* Sn2GeS3 in Pmn2_1: r2SCAN+rVV10 volume of the unit cell 562.3 Å³, number of atoms in the cell 24, volume per atom 23.43 Å³
* LuMoO4Cl in P-1: PET-OMat-S (machine-learned potential) volume of the unit cell (14 atoms) 238.1 Å³, volume per atom 17.01 Å³
* Sr2ZrSnO6 in Fm-3m: PBEsol volume of the unit cell 550.0 Å³, number of formula units Z 4, volume per atom 13.75 Å³
* Cs2AlInC4O12 in P-1: HSE06 volume of the unit cell (20 atoms) 285.6 Å³, volume per atom 14.28 Å³